When V_O^{×} in Cu2Lu2O5 [Pna21] (under O-rich growth conditions, 4a site at x = 0.12, y = 0.33, z = 0.16) is calculated with r²SCAN, the defect formation energy (no ionic relaxation) is 3.83 eV and the change in total magnetization is 2 μ_B.
We ran r²SCAN on V_W^{×} in monoclinic wolframite-type cupric tungstate [P2/c] (W-rich) and found that its defect formation energy (no ionic relaxation) is 17.66 eV and its change in total magnetization is 4 μ_B.
When V_Ni^{×} in monoclinic Co2NiSe4 (Ni-rich) is calculated with r²SCAN, the defect formation energy (no ionic relaxation) is 0.33 eV and the change in total magnetization is 1.3 μ_B.
We ran r²SCAN on a neutral Ca vacancy in CaCo2Ge2 [I4/mmm] (Ca-rich) and found that its defect formation energy (no ionic relaxation) is 3.51 eV and its change in total magnetization is 0.0 μ_B.
When a neutral Zn vacancy in Ta3Zn2N [P4132] (Zn-rich) is calculated with r²SCAN, the defect formation energy (no ionic relaxation) is 3.08 eV and the change in total magnetization is 0.0 μ_B.
We ran r²SCAN on a neutral B vacancy in BaB4O7 [Pnma] (site 8d at 0.16 0.0 0.72, B-rich) and found that its defect formation energy (no ionic relaxation) is 11.60 eV and its change in total magnetization is 1 μ_B.
When V_Co^{×} in CoZr2 [I4/mcm] (Co-rich) is calculated with r²SCAN, the defect formation energy (no ionic relaxation) is 1.79 eV and the change in total magnetization is 1.6 μ_B.
We ran r²SCAN on V_Pt^{×} in Cu3Au-type Pt3Mn (Pt-rich) and found that its defect formation energy (no ionic relaxation) is 2.01 eV and its change in total magnetization is -0.8 μ_B.
When V_Sr^{×} in In2Au2Sr [Pnma] (Sr-rich) is calculated with r²SCAN, the defect formation energy (no ionic relaxation) is 3.39 eV.
We ran r²SCAN on V_Cu^{×} in Cu2NdGe2 [I4/mmm] (Cu-rich) and found that its defect formation energy (no ionic relaxation) is 0.94 eV and its net magnetic moment change without the 4f contribution is 0.0 μ_B.
When a neutral In vacancy in CuMg2InS4 [I-42m] (In-rich) is calculated with r²SCAN, the defect formation energy (no ionic relaxation) is 4.93 eV.
We ran r²SCAN on V_Bi^{×} in BiLa6O12 [R-3] (Bi-rich) and found that its defect formation energy (no ionic relaxation) is 11.38 eV and its change in total magnetization is 1 μ_B.
We ran r²SCAN on V_Ti^{×} in AlTi2N [R3m] (under Ti-rich growth conditions, 3a site at x = 0, y = 0, z = 0.22) and found that its defect formation energy (no ionic relaxation) is 3.90 eV and its change in total magnetization is 0.0 μ_B.
When V_Se^{×} in Mg2SeS [R-3m] (Se-rich) is calculated with r²SCAN, the defect formation energy (no ionic relaxation) is 4.54 eV and the change in total magnetization is 0.0 μ_B.
When V_N^{×} in sinoite (disilicon dinitride oxide) (N-rich) is calculated with r²SCAN, the defect formation energy (no ionic relaxation) is 6.71 eV and the change in total magnetization is 1 μ_B.